Simulation summary

Crystal & Symmetry & System & Method & Remark & Result \\
\hline
rhombohedral Cd4ZnSe5 & R3m, No. 160 & substitutional iron impurity at the zinc site & r2SCAN+rVV10 with HSE06 band edges & - & ZPL energy for electron capture by the +1 charge state 0.95 eV; relaxation energy for electron capture in charge state +1 0.24 eV; average phonon energy ⟨ħω⟩ for electron trapping at a defect of charge +1 22 meV; lower-bound Huang-Rhys factor for capture of an electron by the defect with charge +1 10.7; configuration-coordinate crossing-point barrier for electron capture by the +1 charge state 0.53 eV; free-to-bound emission peak (radiative electron capture, initial q = +1) 0.71 eV \\
chalcopyrite lithium aluminum telluride & - & aluminum-site vacancy & r2SCAN+rVV10 with HSE06 band edges & - & ZPL energy for electron capture by the -2 charge state 0.82 eV; relaxation energy for electron capture in charge state -2 0.42 eV; average phonon energy ⟨ħω⟩ for electron trapping at a defect of charge -2 28 meV; lower-bound Huang-Rhys factor for capture of an electron by the defect with charge -2 15.3; configuration-coordinate crossing-point barrier for electron capture by the -2 charge state 0.10 eV; free-to-bound emission peak (radiative electron capture, initial q = -2) 0.40 eV \\
Cu3PS4 & Pmn21 & Zn on Cu's site, site 2a at 0 0.15 0 & r2SCAN with HSE06 band edges & - & zero-phonon line (ZPL) for hole capture at q = 0 1.69 eV; E_rel (h⁺ capture at q = 0) 0.29 eV; average phonon energy for hole capture in charge state 0 36 meV; lower-bound estimate of the Huang–Rhys parameter S for hole trapping in charge state 0 8.1; classical energy barrier for hole capture by multiphonon emission at charge 0 1.65 eV; Eem (radiative h⁺ capture, initial charge 0) 1.39 eV \\
Lu2ZrO5 & Cmcm & O vacancy, site 8f at 0 0.05 0.62 & r2SCAN with HSE06 band edges & - & zero-phonon line (ZPL) for hole capture at q = +1 3.09 eV; E_rel (h⁺ capture at q = +1) 1.21 eV; average phonon energy for hole capture in charge state +1 47 meV; lower-bound estimate of the Huang–Rhys parameter S for hole trapping in charge state +1 25.6; classical energy barrier for hole capture by multiphonon emission at charge +1 0.74 eV; Eem (radiative h⁺ capture, initial charge +1) 1.89 eV \\
Mo2Se3S & P3m1 & F on Se's site, site 1a at 0 0 0.62 & r2SCAN+rVV10 with HSE06 band edges & - & zero-phonon line (ZPL) for hole capture at q = 0 0.76 eV; E_rel (h⁺ capture at q = 0) 0.35 eV; average phonon energy for hole capture in charge state 0 22 meV; lower-bound estimate of the Huang–Rhys parameter S for hole trapping in charge state 0 16.0; classical energy barrier for hole capture by multiphonon emission at charge 0 0.12 eV; Eem (radiative h⁺ capture, initial charge 0) 0.41 eV \\
monoclinic K3BAs2 & C2/c, No. 15 & substitutional silicon impurity at the boron site & r2SCAN+rVV10 with HSE06 band edges & - & zero-phonon line (ZPL) for hole capture at q = -1 1.28 eV; E_rel (h⁺ capture at q = -1) 0.53 eV; average phonon energy for hole capture in charge state -1 30 meV; lower-bound estimate of the Huang–Rhys parameter S for hole trapping in charge state -1 17.9; classical energy barrier for hole capture by multiphonon emission at charge -1 0.26 eV; Eem (radiative h⁺ capture, initial charge -1) 0.74 eV \\
fresnoite (Ba2TiSi2O8) & - & substitutional aluminum impurity at the silicon site & r2SCAN with HSE06 band edges & - & ZPL energy for electron capture by the 0 charge state 4.61 eV; relaxation energy for electron capture in charge state 0 1.73 eV; average phonon energy ⟨ħω⟩ for electron trapping at a defect of charge 0 49 meV; configuration-coordinate crossing-point barrier for electron capture by the 0 charge state 1.20 eV; free-to-bound emission peak (radiative electron capture, initial q = 0) 2.88 eV; photoluminescence linewidth at room temperature for recombination of a conduction-band electron with the defect in charge state 0 0.80 eV \\
monoclinic Sn2TeS3 & C2/m, No. 12 & substitutional aluminum impurity at the tin site, on the 4i (0.25, 0, 0.5) site & r2SCAN+rVV10 with HSE06 band edges & - & ZPL energy for electron capture by the 0 charge state 0.66 eV; relaxation energy for electron capture in charge state 0 0.28 eV; average phonon energy ⟨ħω⟩ for electron trapping at a defect of charge 0 24 meV; lower-bound Huang-Rhys factor for capture of an electron by the defect with charge 0 12.0; configuration-coordinate crossing-point barrier for electron capture by the 0 charge state 0.12 eV; free-to-bound emission peak (radiative electron capture, initial q = 0) 0.38 eV \\
cubic Sr6SnO8 & Fm-3m, No. 225 & tin-site vacancy & r2SCAN with HSE06 band edges & - & ZPL energy for electron capture by the -1 charge state 2.42 eV; relaxation energy for electron capture in charge state -1 0.63 eV; average phonon energy ⟨ħω⟩ for electron trapping at a defect of charge -1 38 meV; lower-bound Huang-Rhys factor for capture of an electron by the defect with charge -1 16.4; configuration-coordinate crossing-point barrier for electron capture by the -1 charge state 1.26 eV; free-to-bound emission peak (radiative electron capture, initial q = -1) 1.79 eV \\
monoclinic calcium peroxide & C2/c, No. 15 & oxygen-site vacancy & r2SCAN with HSE06 band edges & - & ZPL energy for electron capture by the -1 charge state 2.67 eV; relaxation energy for electron capture in charge state -1 1.56 eV; average phonon energy ⟨ħω⟩ for electron trapping at a defect of charge -1 57 meV; lower-bound Huang-Rhys factor for capture of an electron by the defect with charge -1 27.5; configuration-coordinate crossing-point barrier for electron capture by the -1 charge state 0.20 eV; free-to-bound emission peak (radiative electron capture, initial q = -1) 1.11 eV \\
monoclinic dilithium naphthalenedicarboxylate & P21/c, No. 14 & hydrogen-site vacancy, on the 4e position, fractional coordinates 0.5, 0.05, 0.17 & r2SCAN+rVV10 with HSE06 band edges & further charges may be stable & ZPL energy for electron capture by the +1 charge state 2.68 eV; relaxation energy for electron capture in charge state +1 0.30 eV; average phonon energy ⟨ħω⟩ for electron trapping at a defect of charge +1 108 meV; lower-bound Huang-Rhys factor for capture of an electron by the defect with charge +1 2.7; configuration-coordinate crossing-point barrier for electron capture by the +1 charge state 4.81 eV; free-to-bound emission peak (radiative electron capture, initial q = +1) 2.38 eV \\
tetragonal InAlP2 & I-42d, No. 122 & phosphorus antisite on the aluminum site & r2SCAN with HSE06 band edges & - & zero-phonon line (ZPL) for hole capture at q = +1 1.23 eV; E_rel (h⁺ capture at q = +1) 0.27 eV; average phonon energy for hole capture in charge state +1 36 meV; lower-bound estimate of the Huang–Rhys parameter S for hole trapping in charge state +1 7.7; classical energy barrier for hole capture by multiphonon emission at charge +1 0.85 eV; Eem (radiative h⁺ capture, initial charge +1) 0.96 eV \\
Li4GeO4 & Cmcm & N on O's site, site 8f at 0 0.2 0.51 & r2SCAN with HSE06 band edges & - & zero-phonon line (ZPL) for hole capture at q = -1 3.19 eV; E_rel (h⁺ capture at q = -1) 1.15 eV; average phonon energy for hole capture in charge state -1 76 meV; lower-bound estimate of the Huang–Rhys parameter S for hole trapping in charge state -1 15.1; classical energy barrier for hole capture by multiphonon emission at charge -1 0.91 eV; Eem (radiative h⁺ capture, initial charge -1) 2.05 eV \\
monoclinic CaMg(AsO4)F & C2/c, No. 15 & substitutional manganese impurity at the magnesium site & r2SCAN with HSE06 band edges & - & ZPL energy for electron capture by the +1 charge state 3.25 eV; relaxation energy for electron capture in charge state +1 1.43 eV; average phonon energy ⟨ħω⟩ for electron trapping at a defect of charge +1 71 meV; lower-bound Huang-Rhys factor for capture of an electron by the defect with charge +1 20.1; configuration-coordinate crossing-point barrier for electron capture by the +1 charge state 0.58 eV; free-to-bound emission peak (radiative electron capture, initial q = +1) 1.83 eV \\
kesterite Ag2ZnGeS4 & I-4 & Ge vacancy & r2SCAN with HSE06 band edges & further charges may be stable & ZPL energy for electron capture by the +1 charge state 1.33 eV; relaxation energy for electron capture in charge state +1 0.74 eV; average phonon energy ⟨ħω⟩ for electron trapping at a defect of charge +1 21 meV; configuration-coordinate crossing-point barrier for electron capture by the +1 charge state 0.12 eV; free-to-bound emission peak (radiative electron capture, initial q = +1) 0.59 eV; photoluminescence linewidth at room temperature for recombination of a conduction-band electron with the defect in charge state +1 0.47 eV \\
tetragonal Sr2GaNbO6 & I4/m, No. 87 & strontium-site vacancy & r2SCAN with HSE06 band edges & further charges may be stable & ZPL energy for electron capture by the -1 charge state 4.14 eV; relaxation energy for electron capture in charge state -1 1.18 eV; average phonon energy ⟨ħω⟩ for electron trapping at a defect of charge -1 53 meV; lower-bound Huang-Rhys factor for capture of an electron by the defect with charge -1 22.0; configuration-coordinate crossing-point barrier for electron capture by the -1 charge state 1.86 eV; free-to-bound emission peak (radiative electron capture, initial q = -1) 2.96 eV \\
orthorhombic zinc silicon nitride & Pna21, No. 33 & substitutional carbon impurity at the nitrogen site, Wyck. 4a, frac. coords. 0.11 0.15 0.41 & HSE06 hybrid DFT & - & ZPL energy for electron capture by the 0 charge state 3.15 eV; relaxation energy for electron capture in charge state 0 0.69 eV; average phonon energy ⟨ħω⟩ for electron trapping at a defect of charge 0 77 meV; lower-bound Huang-Rhys factor for capture of an electron by the defect with charge 0 9.0; configuration-coordinate crossing-point barrier for electron capture by the 0 charge state 2.17 eV; free-to-bound emission peak (radiative electron capture, initial q = 0) 2.45 eV \\
GaAlN2 & P3m1 & N vacancy, site 1b at 1/3 2/3 0.87 & r2SCAN with HSE06 band edges & - & zero-phonon line (ZPL) for hole capture at q = 0 3.54 eV; E_rel (h⁺ capture at q = 0) 0.76 eV; average phonon energy for hole capture in charge state 0 52 meV; lower-bound estimate of the Huang–Rhys parameter S for hole trapping in charge state 0 14.6; classical energy barrier for hole capture by multiphonon emission at charge 0 2.52 eV; Eem (radiative h⁺ capture, initial charge 0) 2.78 eV \\
orthorhombic palladium iodate & Pbca, No. 61 & substitutional fluorine impurity at the oxygen site, multiplicity 8, Wyckoff letter c, fractional position 0.24, 0.72, 0.29 & r2SCAN+rVV10 with HSE06 band edges & - & ZPL energy for electron capture by the +1 charge state 1.57 eV \\
Sr3AlP3 & Cmce & Li on Sr's site, site 8f at 0 0.17 0.15 & r2SCAN+rVV10 with HSE06 band edges & further charges may be stable & ZPL energy for electron capture by the 0 charge state 1.41 eV; relaxation energy for electron capture in charge state 0 0.33 eV; average phonon energy ⟨ħω⟩ for electron trapping at a defect of charge 0 29 meV; lower-bound Huang-Rhys factor for capture of an electron by the defect with charge 0 11.4; configuration-coordinate crossing-point barrier for electron capture by the 0 charge state 0.86 eV; free-to-bound emission peak (radiative electron capture, initial q = 0) 1.07 eV \\
rhombohedral Lu3ScO6 & R-3, No. 148 & lutetium self-interstitial & r2SCAN with HSE06 band edges & - & zero-phonon line (ZPL) for hole capture at q = +2 3.77 eV; E_rel (h⁺ capture at q = +2) 1.26 eV; average phonon energy for hole capture in charge state +2 46 meV; lower-bound estimate of the Huang–Rhys parameter S for hole trapping in charge state +2 27.2; classical energy barrier for hole capture by multiphonon emission at charge +2 1.25 eV; Eem (radiative h⁺ capture, initial charge +2) 2.51 eV \\
zinc blende ZnSe & - & substitutional molybdenum impurity at the zinc site & r2SCAN with HSE06 band edges & - & ZPL energy for electron capture by the +2 charge state 1.51 eV; relaxation energy for electron capture in charge state +2 0.35 eV; average phonon energy ⟨ħω⟩ for electron trapping at a defect of charge +2 20 meV; lower-bound Huang-Rhys factor for capture of an electron by the defect with charge +2 17.2; configuration-coordinate crossing-point barrier for electron capture by the +2 charge state 0.97 eV; free-to-bound emission peak (radiative electron capture, initial q = +2) 1.16 eV \\
breyite (calcium metasilicate) & - & calcium self-interstitial & r2SCAN with HSE06 band edges & further charges may be stable & zero-phonon line (ZPL) for hole capture at q = +1 4.85 eV; E_rel (h⁺ capture at q = +1) 1.15 eV; average phonon energy for hole capture in charge state +1 55 meV; classical energy barrier for hole capture by multiphonon emission at charge +1 2.97 eV; Eem (radiative h⁺ capture, initial charge +1) 3.70 eV; FWHM at room temperature of the luminescence from hole capture by a centre of charge +1 0.67 eV \\
rhombohedral Mg4ZnSe5 & R3m, No. 160 & substitutional lithium impurity at the zinc site & r2SCAN+rVV10 with HSE06 band edges & further charges may be stable & ZPL energy for electron capture by the 0 charge state 2.20 eV; relaxation energy for electron capture in charge state 0 0.67 eV; average phonon energy ⟨ħω⟩ for electron trapping at a defect of charge 0 23 meV; lower-bound Huang-Rhys factor for capture of an electron by the defect with charge 0 28.9; configuration-coordinate crossing-point barrier for electron capture by the 0 charge state 0.88 eV; free-to-bound emission peak (radiative electron capture, initial q = 0) 1.53 eV \\